| Compound | Space group | Case | Method | Result |
|---|---|---|---|---|
| LiNbB4 | Immm | spin-orbit: if heavy | r2SCAN with the coupling to phonons | electronic heat capacity coefficient calculated with r2SCAN, after any correction for spin-orbit interaction 3.65 mJ/(mol K²) |
| NdAg2Si2 | I4/mmm | - | r2SCAN with the coupling to phonons | electronic heat capacity coefficient calculated with r2SCAN, after any correction for spin-orbit interaction 3.04 mJ/(mol K²) |
| Pd2Te | Pnma | - | Eliashberg theory (on r2SCAN's linear response, with PBEsol's spin-orbit correction) | electronic heat capacity coefficient calculated with r2SCAN, after any correction for spin-orbit interaction 5.17 mJ/(mol K²); Tc (anisotropic Eliashberg, r2SCAN, any SOC correction included) 0.8 K; r2SCAN e-ph coupling parameter λ (incl. SOC correction, if any) 0.54; r2SCAN superconducting transition temperature from isotropic Eliashberg theory including any spin-orbit correction 0.7 K; clean-limit London penetration depth (r2SCAN, with any spin-orbit correction) 67 nm; coherence length ξ of the defect-free superconductor from r2SCAN, with any correction for spin-orbit interaction 539 nm |
| TiNb2Cu | P4/nmm | - | r2SCAN with the coupling to phonons | electronic heat capacity coefficient calculated with r2SCAN, after any correction for spin-orbit interaction 18.95 mJ/(mol K²) |
| CaTaN2 | Fd-3m | - | Eliashberg theory (on r2SCAN's linear response, with PBEsol's spin-orbit correction) | electronic heat capacity coefficient calculated with r2SCAN, after any correction for spin-orbit interaction 3.25 mJ/(mol K²); Tc (anisotropic Eliashberg, r2SCAN, any SOC correction included) 3.9 K; λ 0.57; superconducting transition temperature from isotropic Eliashberg theory 3.5 K; relative spread of the superconducting gap over the Fermi surface (r2SCAN, with any SOC correction) 62 %; clean-limit London penetration depth (r2SCAN, with any spin-orbit correction) 60 nm |
| Zr5Sn3N | P63/mcm | - | Eliashberg theory (on r2SCAN's linear response, with PBEsol's spin-orbit correction) | electronic heat capacity coefficient calculated with r2SCAN, after any correction for spin-orbit interaction 15.48 mJ/(mol K²); Tc (anisotropic Eliashberg, r2SCAN, any SOC correction included) 0.5 K; λ 0.43; r2SCAN superconducting transition temperature from isotropic Eliashberg theory including any spin-orbit correction 0.5 K; clean-limit London penetration depth (r2SCAN, with any spin-orbit correction) 97 nm; coherence length ξ of the defect-free superconductor from r2SCAN, with any correction for spin-orbit interaction 566 nm |
| TiNbAlC | P-3m1 | - | r2SCAN with the coupling to phonons | electronic heat capacity coefficient calculated with r2SCAN, after any correction for spin-orbit interaction 2.93 mJ/(mol K²) |
| CaAl4Ti5N10 | P3m1 | spin-orbit: if heavy | r2SCAN with the coupling to phonons | electronic heat capacity coefficient calculated with r2SCAN, after any correction for spin-orbit interaction 24.11 mJ/(mol K²) |